DFT results

Task: estimate the OFR2 result for InB3P4 in Cm.
Answer: V/N 15 Å³ per atom

Q: What does r2SCAN meta-GGA give for Sr4MgFe2O6S2 in P-4m2?
A: The V/N is 16 Å³ per atom.

Task: estimate the r2SCAN meta-GGA result for MgZn4O5 in P3m1.
Answer: V/N 12 Å³ per atom

Task: estimate the PET-OMat-S (machine-learned potential) result for Sn3Pb3STe5 in Cm.
Answer: V/N 33 Å³ per atom

Q: What does HSEsol give for ScInW2N6 in Pm (-1% biaxial strain in the (100) plane)?
A: The V/N is 14 Å³ per atom.

Task: estimate the DFT (PBEsol) result for Mg3CdCu2 in P4/mmm.
Answer: V/N 17 Å³ per atom

Task: estimate the r2SCAN meta-GGA result for NbCoPd in Cmcm.
Answer: V/N 14 Å³ per atom

Q: What does r2SCAN meta-GGA give for Ba2PdAl2 in R-3m?
A: The V/N is 34 Å³ per atom.

Task: estimate the PET-OMAD-S (machine-learned potential) result for Ti2Ta5Nb in I4/mmm.
Answer: V/N 17 Å³ per atom

Q: What does PET-OMat-S+D3(BJ) (machine-learned potential) give for Ca2Mg4Se3S3 in P2/m (1 + 1 superlattice)?
A: The V/N is 20 Å³ per atom.

Q: What does r2SCAN meta-GGA give for Na2BaBeI6 in Cmc21?
A: The V/N is 40 Å³ per atom.

Task: estimate the r2SCAN meta-GGA result for Sr2Fe2Ge2C in C2/m.
Answer: V/N 20 Å³ per atom

Q: What does r2SCAN meta-GGA give for KZnAlF6 in Pnma?
A: The V/N is 13 Å³ per atom.

Task: estimate the r2SCAN meta-GGA result for Sc9Se2 in Cmc21.
Answer: V/N 22 Å³ per atom

Task: estimate the HSE06 hybrid DFT result for In2Al2NSb3 in P-4m2.
Answer: V/N 26 Å³ per atom

Task: estimate the DFT (PBEsol) result for Sc4PSb3 in Cmmm.
Answer: V/N 23 Å³ per atom